With r²SCAN, we obtain for SrHfTeO6 in P-31c a C11 of 228 GPa, a C12 of 113 GPa, a C13 of 53.3 GPa, a C33 of 95.8 GPa, a C44 of 40.7 GPa and a C15 of 14.4 GPa.
With r²SCAN, we obtain for YPd₂Si (yttrium palladium silicide) in Pnma a C44 of 43.2 GPa, a C55 of 64.7 GPa and a C66 of 50.6 GPa.
With r²SCAN, we obtain for PrPt in Pnma a C11 of 122 GPa, a C12 of 84.0 GPa, a C13 of 70.6 GPa, a C22 of 133 GPa, a C23 of 88.5 GPa and a C33 of 146 GPa.
With r²SCAN, we obtain for K₃BiO₃ (potassium bismuth oxide) in I4̄3m a C11 of 54.9 GPa, a C12 of 16.5 GPa and a C44 of 14.0 GPa.
Calculations on SrNb₃O₇N in Cm with r²SCAN yield a C44 of 51.6 GPa, a C55 of 45.5 GPa, a C66 of 35.3 GPa, a C15 of -1.4 GPa, a C25 of -3.9 GPa and a C35 of -0.8 GPa.
With r²SCAN, we obtain for bismuth magnesium titanate (Bi₂MgTiO₆) in P1 a C24 of -2.6 GPa, a C25 of 16.4 GPa, a C26 of -8.2 GPa, a C34 of 6.5 GPa, a C35 of 17.2 GPa and a C36 of -4.0 GPa.
With r²SCAN, we obtain for La₆Mg₅In intermetallic in Cmmm a C11 of 75.8 GPa, a C12 of 3.1 GPa, a C13 of 30.0 GPa, a C22 of 75.1 GPa, a C23 of 30.5 GPa and a C33 of 45.8 GPa.
Calculations on Sb2F13 in P-1 with r²SCAN+rVV10 yield a C44 of 9.4 GPa, a C55 of 11.0 GPa, a C66 of 4.2 GPa, a C14 of 4.3 GPa, a C15 of -1.5 GPa and a C16 of 0.6 GPa.
With r²SCAN, we obtain for Ta2CoIrSn2 in Pm a C11 of 300 GPa, a C12 of 131 GPa, a C13 of 131 GPa, a C22 of 296 GPa, a C23 of 129 GPa and a C33 of 301 GPa.
With r²SCAN, we obtain for aluminum orthoniobate (AlNbO₄) in Pnc2 a C44 of 69.7 GPa, a C55 of 58.4 GPa and a C66 of 111 GPa.
With r²SCAN, we obtain for MgIr4Al3 in P4/mmm a C11 of 416 GPa, a C12 of 136 GPa, a C13 of 140 GPa, a C33 of 395 GPa, a C44 of 140 GPa and a C66 of 135 GPa.
With r²SCAN, we obtain for Y₄PdGa₃ intermetallic in Pmm2 a C11 of 78.7 GPa, a C12 of 72.8 GPa, a C13 of 60.0 GPa, a C22 of 106 GPa, a C23 of 56.6 GPa and a C33 of 109 GPa.
Calculations on Sr₄Pd₄O₁₁ (strontium palladium oxide) in Pm with r²SCAN yield a C46 of -3.4 GPa.
Calculations on C4H6N11NaO2 in C2/c with r²SCAN+rVV10 (remark: elastically unstable) yield a C11 of 30.3 GPa, a C12 of 25.3 GPa, a C13 of 29.6 GPa, a C22 of 48.8 GPa, a C23 of 29.7 GPa and a C33 of 35.6 GPa.
Calculations on LaAg₂Zn intermetallic in C2/c with r²SCAN (remark: elastically unstable) yield a C46 of 32.4 GPa.
Calculations on CuMg₁₄ZnO₁₆ (copper magnesium zinc oxide) in Pmmm with r²SCAN yield a C44 of 143 GPa, a C55 of 141 GPa and a C66 of 150 GPa.
With r²SCAN, we obtain for PtGaF₆ (platinum gallium fluoride) in P1̄ a C11 of 81.6 GPa, a C12 of 6.0 GPa, a C13 of 38.7 GPa, a C22 of 71.9 GPa, a C23 of 38.6 GPa and a C33 of 92.9 GPa.
With r²SCAN, we obtain for Rb₂Li₂CeO₄ (rubidium lithium cerium oxide) in C2/m a C44 of 7.1 GPa, a C55 of 15.2 GPa, a C66 of 51.8 GPa, a C15 of 1.0 GPa, a C25 of 2.6 GPa and a C35 of 8.0 GPa.
With r²SCAN, we obtain for Pd5In3 in Cmmm a C11 of 171 GPa, a C12 of 130 GPa, a C13 of 135 GPa, a C22 of 177 GPa, a C23 of 109 GPa and a C33 of 185 GPa.
Calculations on Mg₂Pt₂Al₃ intermetallic in C2/m with r²SCAN yield a C44 of 89.0 GPa, a C55 of 57.2 GPa, a C66 of 48.2 GPa, a C15 of 1.1 GPa, a C25 of -1.1 GPa and a C35 of 47.5 GPa.
With r²SCAN, we obtain for Hf₆O (hafnium oxide) in R3̄ a C11 of 229 GPa, a C12 of 97.9 GPa, a C13 of 73.3 GPa, a C33 of 266 GPa, a C44 of 84.7 GPa and a C14 of -1.8 GPa.
With r²SCAN, we obtain for GdP₅ (gadolinium phosphide) in P2₁/m a C44 of 38.1 GPa, a C55 of 40.5 GPa, a C66 of 42.8 GPa, a C15 of -19.2 GPa, a C25 of -0.5 GPa and a C35 of -13.7 GPa.
With r²SCAN, we obtain for GeIrSe in P2₁/c a C11 of 249 GPa, a C12 of 77.6 GPa, a C13 of 81.9 GPa, a C22 of 321 GPa, a C23 of 80.4 GPa and a C33 of 266 GPa.
With r²SCAN, we obtain for Sc₆FeZn₅ intermetallic in Immm a C11 of 153 GPa, a C12 of 63.0 GPa, a C13 of 21.2 GPa, a C22 of 119 GPa, a C23 of 60.6 GPa and a C33 of 156 GPa.
With r²SCAN+rVV10, we obtain for Ba₂CaSnSe₄ (barium calcium tin selenide) in P2/m a C11 of 79.2 GPa, a C12 of 25.5 GPa, a C13 of 35.9 GPa, a C22 of 76.6 GPa, a C23 of 35.1 GPa and a C33 of 70.5 GPa.
Calculations on C₁₂H₁₉NOZn in P1̄ with r²SCAN+rVV10 yield a C11 of 15.2 GPa, a C12 of 8.4 GPa, a C13 of 11.5 GPa, a C22 of 21.1 GPa, a C23 of 5.9 GPa and a C33 of 22.6 GPa.
Calculations on Ba₃SnGe₂O₈ in P3̄m1 with r²SCAN yield a C11 of 107 GPa, a C12 of 54.8 GPa, a C13 of 52.3 GPa, a C33 of 149 GPa, a C44 of 27.2 GPa and a C14 of -12.7 GPa.
With r²SCAN, we obtain for dibarium germanate (Ba₂GeO₄) in P2₁/c a C11 of 101 GPa, a C12 of 42.1 GPa, a C13 of 45.6 GPa, a C22 of 151 GPa, a C23 of 48.0 GPa and a C33 of 117 GPa.
Calculations on Bi5Cu2O12 in C2/m with r²SCAN yield a C44 of 52.1 GPa, a C55 of 37.9 GPa, a C66 of 57.2 GPa, a C15 of 12.3 GPa, a C25 of -4.7 GPa and a C35 of -19.8 GPa.
Calculations on Cu₂TiTe₃ (copper titanium telluride) in C2/m with r²SCAN yield a C44 of 29.4 GPa, a C55 of 23.7 GPa, a C66 of 23.9 GPa, a C15 of 13.0 GPa, a C25 of 5.9 GPa and a C35 of 6.5 GPa.
With r²SCAN+rVV10, we obtain for amidopyrine (C₁₃H₁₇N₃O) in Cc a C11 of 30.3 GPa, a C12 of 5.0 GPa, a C13 of 6.3 GPa, a C22 of 15.1 GPa, a C23 of 12.4 GPa and a C33 of 19.9 GPa.
With r²SCAN, we obtain for TaPd₂Pt intermetallic in I4/mmm a C11 of 336 GPa, a C12 of 234 GPa, a C13 of 186 GPa, a C33 of 348 GPa, a C44 of 121 GPa and a C66 of 141 GPa.